BaZrBi2 (R-3m)
functional: r2SCAN+rVV10
states at the Fermi level: 0.20 per eV per atom

MnS2 (Pnnm)
functional: DFT-r2SCAN
mean interband ε2 from 800 to 2500 nm: 26

orthorhombic Ca1 F1 O3 V1 (Pcca)
functional: DFT-r2SCAN
volume: 12.3 Å³ per atom

triclinic C₁₀H₆Cl₂N₂S₂ (P-1), 2 GPa
functional: PBEsol+D3(BJ)
computed band gap: 2.34 eV

rutile hafnia, Nb_{Hf}
functional: DFT-HSE06
transition level above valence band (+1/0): 3.40 eV
transition level below conduction band (+1/0): 2.24 eV
transition level above valence band (0/-1): 4.24 eV
transition level below conduction band (0/-1): 1.40 eV
transition level above valence band (-1/-2): 5.08 eV
transition level below conduction band (-1/-2): 0.56 eV

tetragonal CaSeO₄ (calcium selenate) (I4₁/amd)
functional: mBEEF
computed band gap: 4.39 eV

tetragonal Cu2 Sb2 Sr1 (P4/nmm)
functional: DFT-r2SCAN
width of the hyperbolic range of photon energy: 0.54 eV
chroma C*: 11
lightness L*: 68.9
redness a*: -3
yellowness b*: -10
least plasma energy over polarisations: 2.50 eV

(010)-oriented orthorhombic C₂H₂AgClN₂S₂ surface (P2₁2₁2₁), top layer H (out of NH), then Cl, S, AgC, N (out of NH) and C, from the bulk band edges
functional: r2SCAN+rVV10
surface electron affinity: 3.09 eV

litidionite (KNaCuSi₄O₁₀), (001) facet, top layer 2 O, then NaCu, from the bulk band edges
functional: DFT-r2SCAN
surface ionization energy: 6.62 eV

monoclinic In3 S6 Y1 (P2₁/m), T/K = 300
functional: DFT-r2SCAN
cubic forces at classical thermal displacements percent of harmonic: 19
four phonon percent of heat carrying phonons scattering: 8
tunnelling percent of conductivity: 18

rhombohedral MnSe (manganese selenide) (R-3m)
functional: DFT-r2SCAN
magnetic moment: 0.00 μB per atom

hexagonal As3 Ca2 Cu1 Zn2 (P6₃/mmc)
functional: DFT-r2SCAN
density: 5.07 g/cm³
energy above competing phases: -1 meV/atom
cohesive energy: 3.31 eV/atom

orthorhombic Ca₃Sb₂ (calcium antimonide) (Pnma)
functional: r2SCAN and r2SCAN+rVV10
highest polar longitudinal frequency: 227 cm-1

CaMnSiO4(OH) (P212121)
functional: r2SCAN+U
bulk modulus: 115 GPa

rhombohedral Ba4 O12 Ru3 Ta1 (R-3m), 99Ru Mössbauer resonance
functional: DFT-r2SCAN
mean isomer shift against Ru metal: -0.36 mm/s

RbCsSc2S4 (P-6m2)
functional: G0W0+BSE
binding energy of the lowest direct exciton: 0.577 eV
energy of the lowest bright exciton: 3.514 eV
refractive index at 589 nm with excitons: 2.453

YTi(PO4)2 (C2)
functional: r2SCAN+U
electrons per atom (filled shells, Y 4d): 1.0
band centre from the valence band top (filled shells, Y 4d): -5.57 eV
electrons per atom (filled shells, Ti 3d): 2.1
band centre from the valence band top (filled shells, Ti 3d): -3.06 eV
electrons per atom (filled shells, P 3p): 1.0
band centre from the valence band top (filled shells, P 3p): -7.26 eV

KGeAs (P3m1)
functional: PET-OMat-S (machine-learned potential)
lowest optical phonon at the zone centre (negative if imaginary): 85.02 cm⁻¹

Hf0.875Cr0.125O2 (P21/c), random alloy
functional: DFT-r2SCAN
density: 9.51 g/cm³

Cs3GeTe3 (C2/c)
functional: r2SCAN + spin-orbit coupling
valence spin splitting: 0.00 meV
valence spin splitting coefficient α: 0.00 eV Å
conduction spin splitting: 0.00 meV
conduction spin splitting coefficient α: 0.00 eV Å

monoclinic Se1 Te1 Zn2 (Cm), T/K = 600
functional: r2SCAN+rVV10
cubic forces at classical thermal displacements percent of harmonic: 30
four phonon percent of heat carrying phonons scattering: 25
tunnelling percent of conductivity: 3

amorphous Ta93Ge7 oxide
functional: r2SCAN+rVV10
remark: a learned potential made the glass
density: 7.319 g/cm³
Young's modulus: 98.148 GPa
mean coordination of the cations: 5.589
mean bond length: 1.947 Å
formation energy: -2.944 eV/atom

trigonal Ca3 N6 Ti2 V1 (P-3m1)
functional: DFT-r2SCAN
remark: the magnetic order is undecided
largest atomic moment: 0.88 μB
magnetisation: 0.09 T
size of the spin polarisation at Fermi level: 84 %
lead of parallel spins over the best other order: 0.0 meV per magnetic atom

chalcopyrite ZnSnP2 (I-42d), +2% biaxial strain in the (001) plane, other dimensions held
functional: B3LYP
computed smallest direct gap: 1.658 eV
median energy of the optical transitions: 4.881 eV
experimental value: unstrained ZnSnP2 (chalcopyrite, I-42d): band gap = 1.66 eV (at Γ)

triclinic C₂₄H₃₆CoN₂O₈ (P1)
functional: r2SCAN+rVV10 shifted to the HSE06 gap
onset of direct absorption at 1 per μm: 6.40 eV
computed onset above band gap: 1.88 eV
onset of direct absorption at 10 per μm: 7.73 eV
direct absorption at 589 nm: 0.00 per μm
efficiency of an ideal solar cell 0.5 μm thick by direct absorption: 0.0 %

tetragonal Ir1 Nb3 Rh2 (P4/mmm)
functional: DFT-r2SCAN
unscreened plasma energy of free electrons: 7.32 eV
least unscreened plasma energy over polarisations: 6.96 eV
lowest plasmon: 12.37 eV
sunlight absorbed by an opaque piece: 34 %
daylight through a 10 nm film: 12 %
width of hyperbolic range: 0.00 eV

orthorhombic As1 P1 Si1 Zn1 (I2₁2₁2₁), Li_{Zn}
functional: r2SCAN with HSE06 band edges
transition level above valence band (0/-1): 0.04 eV
transition level below conduction band (0/-1): 1.78 eV

orthorhombic Ca3 Ga1 N3 (Cmcm), T/K = 600
functional: DFT-r2SCAN
median free path (heat carriers): 11 nm
median speed (heat carriers): 3.2 km/s
median lifetime (heat carriers): 3.0 ps

ThOTe(001)/Ag₂BaGeS₄(001)
functional: r2SCAN+rVV10
work of separation: 0.28 J/m²
shortest distance across: 3.13 Å
interface dipole: -0.15 eV

Zr4TaN4 (I4/m)
functional: DFT-r2SCAN
remark: metallic, and in good metals electrons carry most of the heat
electronic thermal conductivity by Wiedemann Franz at 300 K: 18 W/(m K)
bulk over shear modulus: 1.71
longitudinal sound speed: 7.12 km/s
transverse sound speed: 4.08 km/s
mean sound speed: 4.53 km/s
Debye temperature: 575 K
minimum lattice thermal conductivity: 1.5 W/(m K)

orthorhombic Cu1 Hf1 Se1 Te2 Tl1 (Cmcm)
functional: r2SCAN+rVV10
energy above hull: 5 meV/atom
cohesive energy: 4.23 eV/atom
density: 8.34 g/cm³
formation energy with spin-orbit coupling: -0.719 eV/atom

cubic Cu₂O (copper(I) oxide) (Fm-3m)
functional: DFT-HSE06
lowest optical phonon at the zone centre (negative if imaginary): -347.0 cm⁻¹